Calculated properties

We ran r²SCAN on SrCaGa2N2 (P4mm) (at 300 K) (remark: metallic, and in good metals electrons carry most of the heat; the lattice part leaves out scattering by electrons, so may be too high) and found that its lattice thermal conductivity is 2.6 W/(m K), its isotopically pure lattice thermal conductivity is 2.6 W/(m K), its lattice thermal conductivity in 100 nm grains is 2.1 W/(m K), its lattice thermal diffusivity is 1.2 mm²/s, its isochoric heat capacity is 2.08 MJ/(m³ K) and its heat capacity weighted anharmonic linewidth percent of frequency is 2.7.

We ran r2SCAN+rVV10 on Ba2Ag2AsP (P-6m2) (at 300 K) and found that its lattice thermal conductivity (a) is 3.2 W/(m K), its lattice thermal conductivity (b) is 3.2 W/(m K) and its lattice thermal conductivity (c) is 2.8 W/(m K).

We ran r²SCAN on CuCr4GeS8 (F-43m) (at 600 K) (remark: metallic, and in good metals electrons carry most of the heat; the lattice part leaves out scattering by electrons, so may be too high) and found that its lattice thermal conductivity is 3.8 W/(m K), its isotopically pure lattice thermal conductivity is 3.8 W/(m K), its lattice thermal conductivity in 100 nm grains is 2.8 W/(m K), its lattice thermal diffusivity is 1.7 mm²/s, its isochoric heat capacity is 2.25 MJ/(m³ K) and its heat capacity weighted anharmonic linewidth percent of frequency is 2.1.

We ran r²SCAN on Cu2SiSeS2 (Imm2) (T = 600 K) and found that its lattice thermal conductivity (a) is 2.8 W/(m K), its lattice thermal conductivity (b) is 2.0 W/(m K) and its lattice thermal conductivity (c) is 1.8 W/(m K).

We ran r²SCAN on BaLaZrN3 (P2_1/m) (T = 600 K) and found that its lattice thermal conductivity is 2.3 W/(m K), its isotopically pure lattice thermal conductivity is 2.3 W/(m K), its lattice thermal conductivity in 100 nm grains is 2.0 W/(m K), its lattice thermal diffusivity is 1.0 mm²/s, its isochoric heat capacity is 2.24 MJ/(m³ K) and its heat capacity weighted anharmonic linewidth percent of frequency is 6.9.

When ordered Mg0.25Cd0.75Te (I-42m) (T = 300 K) is calculated with r2SCAN+rVV10, the lattice thermal conductivity is 4.0 W/(m K), the isotopically pure lattice thermal conductivity is 4.0 W/(m K), the lattice thermal conductivity in 100 nm grains is 1.8 W/(m K), the lattice thermal diffusivity is 3.4 mm²/s, the isochoric heat capacity is 1.17 MJ/(m³ K) and the heat capacity weighted anharmonic linewidth percent of frequency is 1.9.

We ran r²SCAN on GdMoO4Cl (C2/m) (T = 300 K) and found that its lattice thermal conductivity is 1.9 W/(m K), its isotopically pure lattice thermal conductivity is 1.9 W/(m K), its lattice thermal conductivity in 100 nm grains is 1.6 W/(m K), its lattice thermal diffusivity is 1.0 mm²/s, its isochoric heat capacity is 1.85 MJ/(m³ K) and its heat capacity weighted anharmonic linewidth percent of frequency is 4.4.

We ran r²SCAN on Rh2S3 (Pbcn) (T = 300 K) and found that its lattice thermal conductivity (a) is 18 W/(m K), its lattice thermal conductivity (b) is 24 W/(m K) and its lattice thermal conductivity (c) is 22 W/(m K).

When LiYbP4O12 (C2/c) (at 300 K) is calculated with r²SCAN, the lattice thermal conductivity is 2.1 W/(m K), the isotopically pure lattice thermal conductivity is 2.1 W/(m K), the lattice thermal conductivity in 100 nm grains is 1.7 W/(m K), the lattice thermal diffusivity is 1.0 mm²/s, the isochoric heat capacity is 2.14 MJ/(m³ K) and the heat capacity weighted anharmonic linewidth percent of frequency is 1.9.

We ran r²SCAN on SrYCuS3 (Pnma) (T = 600 K) and found that its lattice thermal conductivity (a) is 0.95 W/(m K), its lattice thermal conductivity (b) is 1.9 W/(m K) and its lattice thermal conductivity (c) is 0.89 W/(m K).

We ran r2SCAN+U+rVV10 on CsTiBr3 (C2/m) (T = 300 K) and found that its lattice thermal conductivity is 0.84 W/(m K), its isotopically pure lattice thermal conductivity is 0.85 W/(m K), its lattice thermal conductivity in 100 nm grains is 0.77 W/(m K), its lattice thermal diffusivity is 0.67 mm²/s, its isochoric heat capacity is 1.25 MJ/(m³ K) and its heat capacity weighted anharmonic linewidth percent of frequency is 4.2.

We ran r²SCAN on Ba2Cu(PO4)2 (C2/m) (T = 300 K) and found that its lattice thermal conductivity is 2.9 W/(m K), its isotopically pure lattice thermal conductivity is 2.9 W/(m K), its lattice thermal conductivity in 100 nm grains is 2.1 W/(m K), its lattice thermal diffusivity is 1.6 mm²/s, its isochoric heat capacity is 1.81 MJ/(m³ K) and its heat capacity weighted anharmonic linewidth percent of frequency is 2.6.

We ran r²SCAN on Na4Al3Ge3O12Br sodalite (T = 300 K) and found that its lattice thermal conductivity is 3.8 W/(m K), its isotopically pure lattice thermal conductivity is 3.8 W/(m K), its lattice thermal conductivity in 100 nm grains is 2.2 W/(m K), its lattice thermal diffusivity is 2.0 mm²/s, its isochoric heat capacity is 1.86 MJ/(m³ K) and its heat capacity weighted anharmonic linewidth percent of frequency is 2.4.

We ran r2SCAN+rVV10 on Zn2Sn2Sb3As (C2) (T = 600 K) and found that its lattice thermal conductivity is 4.9 W/(m K), its isotopically pure lattice thermal conductivity is 5.0 W/(m K), its lattice thermal conductivity in 100 nm grains is 2.6 W/(m K), its lattice thermal diffusivity is 3.5 mm²/s, its isochoric heat capacity is 1.39 MJ/(m³ K) and its heat capacity weighted anharmonic linewidth percent of frequency is 2.8.

We ran r²SCAN on Y2ZnS4 (Fd-3m) (T = 300 K) and found that its lattice thermal conductivity is 6.6 W/(m K), its isotopically pure lattice thermal conductivity is 6.6 W/(m K), its lattice thermal conductivity in 100 nm grains is 2.9 W/(m K), its lattice thermal diffusivity is 4.1 mm²/s, its isochoric heat capacity is 1.62 MJ/(m³ K) and its heat capacity weighted anharmonic linewidth percent of frequency is 2.1.

When wurtzite-stannite Cu2HgGeS4 (T = 300 K) is calculated with r²SCAN, the lattice thermal conductivity (a) is 2.1 W/(m K), the lattice thermal conductivity (b) is 1.5 W/(m K) and the lattice thermal conductivity (c) is 1.6 W/(m K).